DFT results

Crystal & Symmetry & Theory & Result \\
\hline
YMg4Ga2 & P42/mnm & r2SCAN & bare conduction-electron plasma energy E$_{p}$ 4.07 eV; lowest plasmon frequency 12.56 eV; Q$_{LSP}$ (−ε′/ε″) at 633 nm 0.33; solar-weighted absorptance of an optically thick sample 35 %; visible light transmittance of a 10 nm film 21 %; hyperbolic bandwidth 0.00 eV \\
Ba2IrSbN & P4/mmm & r²SCAN+rVV10 & bare conduction-electron plasma energy E$_{p}$ 4.15 eV; smallest principal value of unscreened ħω_p 1.32 eV; lowest plasmon frequency 10.55 eV; solar-weighted absorptance of an optically thick sample 52 %; hyperbolic bandwidth 0.73 eV \\
Ni2IrCu & Cmmm & r2SCAN & bare conduction-electron plasma energy E$_{p}$ 5.77 eV; smallest principal value of unscreened ħω_p 4.97 eV; lowest plasmon frequency 16.53 eV; Q$_{LSP}$ (−ε′/ε″) at 633 nm 0.62; solar-weighted absorptance of an optically thick sample 27 %; visible light transmittance of a 10 nm film 18 % \\
InMgCaSr & F$\bar{4}$3m, No. 216 & r2SCAN & bare conduction-electron plasma energy E$_{p}$ 4.34 eV; lowest plasmon frequency 9.97 eV; Q$_{LSP}$ (−ε′/ε″) at 633 nm 0.28; solar-weighted absorptance of an optically thick sample 38 %; visible light transmittance of a 10 nm film 26 %; interband ε$_{2}$ averaged over 800–2500 nm 26 \\
BiAuPd$_{3}$ & P2$_{1}$/m, No. 11 & r2SCAN & bare conduction-electron plasma energy E$_{p}$ 4.58 eV; smallest principal value of unscreened ħω_p 4.12 eV; Q$_{LSP}$ (−ε′/ε″) at 633 nm 0.34; solar-weighted absorptance of an optically thick sample 36 %; visible light transmittance of a 10 nm film 26 %; hyperbolic bandwidth 0.00 eV \\
CuFe$_{4}$Ti$_{5}$ & P4/mmm, No. 123 & r2SCAN & bare conduction-electron plasma energy E$_{p}$ 3.70 eV; smallest principal value of unscreened ħω_p 3.01 eV; lowest plasmon frequency 16.12 eV; solar-weighted absorptance of an optically thick sample 44 %; visible light transmittance of a 10 nm film 20 %; hyperbolic bandwidth 0.00 eV \\
Co$_{3}$MgSc$_{4}$ & P4/mmm, No. 123 & r2SCAN & bare conduction-electron plasma energy E$_{p}$ 3.68 eV; smallest principal value of unscreened ħω_p 3.19 eV; lowest plasmon frequency 13.21 eV; solar-weighted absorptance of an optically thick sample 48 %; visible light transmittance of a 10 nm film 27 %; hyperbolic bandwidth 0.00 eV \\
V$_{2}$La$_{3}$N$_{6}$ & I4/mmm, No. 139 & r2SCAN & bare conduction-electron plasma energy E$_{p}$ 2.59 eV; smallest principal value of unscreened ħω_p 0.69 eV; lowest plasmon frequency 0.95 eV; width of the transparent window on the high-energy side of the plasmon 0.00 eV; solar-weighted absorptance of an optically thick sample 65 %; visible light transmittance of a 10 nm film 44 % \\